{"formula": "orthorhombic LuPa2Sc2Pt5", "sg": "#63", "xc": "PBEsol, at 300 K with vibrations", "PBEsol volume at 300 K including vibrational effects [Å³/atom]": 20.21}
{"formula": "tetragonal YbRu2Si2", "sg": "#139", "xc": "r2SCAN", "density [g/cm^3]": 8.66, "energy above the lowest-energy combination of other phases [meV atom⁻¹]": -129, "cohesion energy [eV per atom]": 5.66, "density of states at the Fermi energy [per eV per atom]": 1.16}
{"formula": "MnFePt2", "sg": "Pmmm", "case": "double counting: fixed, kelvin: 600", "xc": "PBEsol+DMFT at 600 K with a fixed double counting, paramagnetic", "paramagnetic DMFT band gap [eV]": 0.0, "largest long-time local moment (z component, paramagnetic DMFT) [μB]": 3.8, "largest instantaneous local magnetic moment along one axis from DMFT [μB]": 3.96}
{"formula": "CsBr4Cl", "sg": "P21/m", "xc": "HSE06", "computed E_g (direct) [eV]": 3.20}